Simulation summary

According to r2SCAN+rVV10, TaW₃ (P2/m) has a calculated band gap of 0.00 eV.

According to DFT (PBEsol), LaRh2Ge2 (I4/mmm) has a volume of 18.2 Å³ per atom.

According to DFT (PBEsol), Ta2AsP (Amm2) has a density of states within about 0.4 eV of the Fermi level of 0.336 states/eV per atom and an energy of mixing from TaAs and TaP in the P63/mmc structure of 6.439 meV/atom.

At the DFT (r2SCAN) level, TaRuH₃ (Pm3̄m) shows a formation energy of 0.23 eV per atom.

At the DD-r2SCANH with spin-orbit coupling level, NaSrCuC₄ (Cm) shows a calculated band gap of 3.55 eV.

At the DFT (PBEsol) level, Zr₃N (R3̄c) shows a lattice constant a of 5.611 Å, a lattice constant c of 15.55 Å, a density of 6.760 g/cm³, a mean distance to the nearest neighbour of 2.244 Å, a shortest distance from N to its first shell of neighbours of 2.244 Å and a longest distance from N to its first shell of neighbours of 2.244 Å.

According to optB88-vdW, a neutral Se vacancy (next to 3 W) in WMoSe4 (P-6m2) (under +0.75% of biaxial strain in the (0001) plane, 24-atom cell, from the pure elements) (remark: doubtful: it includes the strain energy of another functional's geometry) has a formation energy of 2.83 eV.

According to DFT (r2SCAN), SrPd (Cmcm) has a share of sunlight that a flat surface absorbs of 49 %, a plasmonic quality −ε1/ε2 at 633 nm of 0.10, a reflectance at 633 nm of 46 %, a transmittance of daylight through a film 10 nm thick of 39 %, a contrast of the reflectance between polarisations at 633 nm of 17 points and a ratio of the second-greatest to the greatest of the three principal plasma energies of 0.81.